Simulation summary

Task: estimate the GGA-PBEsol result for ordered Nb0.5Ta0.5N (No. 164).
Answer: V/N 11 Å³ per atom

Q: What does r2SCAN+rVV10 give for C8P2O5 (R32)?
A: The V/N is 14 Å³ per atom.